According to DD-RSH-CAM, gugiaite (Ca2BeSi2O7) has a calculated excess of the least direct gap over the band gap by DD-RSH-CAM of 0.28 eV.